crystal & symmetry & method & shortest Ir–Zn distance [Å] & shortest Ir–Sn distance [Å] \\
\hline
Ir6Zn5Sn & Immm & r2SCAN & 2.59 & 2.67 \\